DFT results

TlPb2NpO8 (Cmmm); HSE06; theoretical band gap: 0.00 eV
Fe2Pd3Ag (P4/mmm); r2SCAN; theoretical band gap: 0.00 eV
FeCo2ZnC (C2/m); r2SCAN; theoretical band gap: 0.00 eV
MgCdGe2P4 (I-4); HSE06; theoretical band gap: 2.18 eV
Hg2RuBr8 (P-1); HSE06; theoretical band gap: 1.29 eV
Cd2ZnTeO6 (R3); HSE06; theoretical band gap: 2.66 eV
RbKIn2Te4 (I422); HSE06; theoretical band gap: 1.79 eV
TlGaF6 (R-3); HSE06; theoretical band gap: 4.95 eV